Simulation summary

r2SCAN meta-GGA run on Sr4SbAs [Cmcm, no. 63] finished: unit cell volume (24 atoms) = 850.4 Å³
r²SCAN+SOC run on Ta4Ru2NiAl9 [P4mm, no. 99] finished: unit cell volume (Z = 1) = 241.8 Å³
DFT (PBE) run on calcite CaCO3 [R-3c, no. 167] finished: unit cell volume (hexagonal axes) = 379.6 Å³, number of formula units Z = 6
PET-OMat-S+D3(BJ) (machine-learned potential) run on BeMoO4 [F-43m, no. 216] finished: unit cell volume (Z = 4) = 474.5 Å³
SevenNet-l3i5 (machine-learned potential) run on MnCo2In3 [Cmmm, no. 65] finished: unit cell volume = 219.4 Å³, number of formula units Z = 2
PET-MAD-S 1.6 (machine-learned potential) run on MgCd3S4 [R3m] finished: unit cell volume (hexagonal axes) = 592.4 Å³, number of atoms in the cell = 24, volume per atom = 24.69 Å³
DFT (PBEsol) run on rock-salt CdTe finished: unit cell volume (8 atoms) = 216.3 Å³
PET-MAD-S 1.6 (machine-learned potential) run on Hf3ZrAu6In6 [I-42m, no. 121] finished: unit cell volume (32 atoms) = 631.4 Å³, volume per atom = 19.73 Å³
HSE06 hybrid DFT run on AlAsO4 [I-4] finished: unit cell volume (Z = 2) = 202.1 Å³
DFT (PBEsol) run on Ru4CoNi5 [P2/m, no. 10] finished: unit cell volume (10 atoms) = 118.5 Å³
PET-OMat-S (machine-learned potential) run on Pd4Au3Sn2 [C2/m, no. 12] finished: unit cell volume = 314.3 Å³, number of formula units Z = 2
DFT (PBEsol) run on CoCuAl3 [I4mm] finished: unit cell volume (10 atoms) = 129.0 Å³
DFT (PBEsol) run on Heusler ScCu2In finished: unit cell volume (16 atoms) = 251.7 Å³, volume per atom = 15.73 Å³
MACE-MPA-0 (machine-learned potential) run on body-centered cubic Ag finished: unit cell volume = 36.52 Å³, number of atoms in the cell = 2, volume per atom = 18.26 Å³
r2SCAN meta-GGA run on NaBiTe2 [I41/amd, no. 141] finished: unit cell volume (Z = 4) = 519.3 Å³
r²SCAN+D3(BJ)-ATM run on D019 Ti3Al finished: unit cell volume = 130.7 Å³, number of formula units Z = 2